{"compound": "Ca4CuO5", "space_group": "I4/m, tetragonal", "method": "MACE-MPA-0 (machine-learned potential)", "lowest optical phonon frequency at Γ (imaginary shown as negative) [cm-1]": 30.23}
{"compound": "Bi2O2S", "space_group": "P-3m1", "system": "-2% biaxial strain in the (0001) plane", "method": "PET-OMat-S (machine-learned potential)", "lowest optical phonon frequency at Γ (imaginary shown as negative) [cm-1]": 68.43}